Computed values

Ca2Pd5InAl2 (P4/mbm) / DFT (r2SCAN) / cell volume V 364.4 Å³ / number of formula units Z 2